DFT results

We ran HSE06 on YSc$_{3}$O$_{6}$ in Ia-3 and found that its energy of formation is -3.70 eV/atom.

When SrMgAg$_{2}$ in R-3m is calculated with HSE06, the energy of formation is -0.23 eV/atom.

We ran r2SCAN on BaPdInSn in R3m and found that its energy of formation is -0.66 eV/atom.

When wurtzite-derived Zn$_{2}$PN$_{3}$ is calculated with r2SCAN, the energy of formation is -0.55 eV/atom.

When Rh$_{2}$VSn in I4/mmm is calculated with rVV10, the energy of formation is -0.35 eV/atom.

When Sr2Pd4AgSb3 in P-4m2 is calculated with r2SCAN, the energy of formation is -0.77 eV/atom.

When CaB3O4(OH)3·H2O in P21/c is calculated with r2SCAN, the energy of formation is -2.07 eV/atom.

When BiGeTe$_{3}$ in C2/m is calculated with r²SCAN+rVV10, the energy of formation is -0.10 eV/atom.